Computed values

## Mg3Ag2 (I4/mmm, tetragonal)
r2SCAN results
states at the Fermi level per eV per atom of its element (Ag 4d): 0.022

## Ca3MgGa3 (Cmcm, orthorhombic)
r2SCAN results
states at the Fermi level per eV per atom of its element (Ca 3d): 0.46
states at the Fermi level per eV per atom of its element (Ga 4s): 0.035
states at the Fermi level per eV per atom of its element (Ga 4p): 0.76

## YAu3 (Fm-3m)
r2SCAN results
states at the Fermi level per eV per atom of its element (Y 4d): 0.72
states at the Fermi level per eV per atom of its element (Au 5d): 0.049

## Sc5Zn2Sn (I4/mcm, tetragonal)
r2SCAN results
states at the Fermi level per eV per atom of its element (Sc 3d): 0.58
states at the Fermi level per eV per atom of its element (Zn 3d): 0.009
states at the Fermi level per eV per atom of its element (Sn 5s): 0.002
states at the Fermi level per eV per atom of its element (Sn 5p): 0.12

## Rh5Ga4Ge (P4/mmm, tetragonal)
r2SCAN results
states at the Fermi level per eV per atom of its element (Rh 4d): 0.47
states at the Fermi level per eV per atom of its element (Ga 4s): 0.050
states at the Fermi level per eV per atom of its element (Ga 4p): 0.14
states at the Fermi level per eV per atom of its element (Ge 4s): 0.076
states at the Fermi level per eV per atom of its element (Ge 4p): 0.25

## HfZrO (P21/c, monoclinic)
r2SCAN results
states at the Fermi level per eV per atom of its element (Hf 5d): 0.36
states at the Fermi level per eV per atom of its element (Zr 4d): 0.39
states at the Fermi level per eV per atom of its element (O 2p): 0.038

## Ag5Au2Ga2 (C2/m, monoclinic)
r2SCAN results
states at the Fermi level per eV per atom of its element (Ag 4d): 0.055
states at the Fermi level per eV per atom of its element (Au 5d): 0.089
states at the Fermi level per eV per atom of its element (Ga 4s): 0.095
states at the Fermi level per eV per atom of its element (Ga 4p): 0.57

## Zr3CoNiCuAl3 (P-6, hexagonal)
r2SCAN results
states at the Fermi level per eV per atom of its element (Zr 4d): 0.38
states at the Fermi level per eV per atom of its element (Co 3d): 0.29
states at the Fermi level per eV per atom of its element (Ni 3d): 0.16
states at the Fermi level per eV per atom of its element (Cu 3d): 0.081
states at the Fermi level per eV per atom of its element (Al 3p): 0.11

## NbS3-HP (P21/m)
r²SCAN+rVV10 results
states at the Fermi level per eV per atom of its element (Nb 4d): 0.28
states at the Fermi level per eV per atom of its element (S 3p): 0.049

## LaZr4S8 (R-3m, rhombohedral)
r2SCAN results
states at the Fermi level per eV per atom of its element (La 5d): 0.27
states at the Fermi level per eV per atom of its element (La 4f): 0.13
states at the Fermi level per eV per atom of its element (Zr 4d): 0.67
states at the Fermi level per eV per atom of its element (S 3p): 0.081

## AgZn4Ga2 (P1, triclinic)
r2SCAN results
states at the Fermi level per eV per atom of its element (Ag 4d): 0.043
states at the Fermi level per eV per atom of its element (Zn 3d): 0.008
states at the Fermi level per eV per atom of its element (Ga 4s): 0.072
states at the Fermi level per eV per atom of its element (Ga 4p): 0.37

## Ca2Ni4AlSn3 (P-4m2, tetragonal)
r2SCAN results
states at the Fermi level per eV per atom of its element (Ca 3d): 0.42
states at the Fermi level per eV per atom of its element (Ni 3d): 0.63
states at the Fermi level per eV per atom of its element (Al 3p): 0.49
states at the Fermi level per eV per atom of its element (Sn 5s): 0.041
states at the Fermi level per eV per atom of its element (Sn 5p): 0.49